Crystal, Symmetry, Theory, Result
hexagonal MgTe (10-10) on cubic BaF2 (111), -, r²SCAN+rVV10, work of separation 0.798 J/m²; shortest distance across 1.90 Å; interface dipole 1.43 eV
InNa3As2, P21/c, r²SCAN shifted to the HSE06 gap, computed onset above band gap 0.14 eV; onset of direct absorption at 10 per μm 1.88 eV; direct absorption at 589 nm 16 per μm; efficiency of an ideal solar cell 0.5 μm thick by direct absorption 24.7 %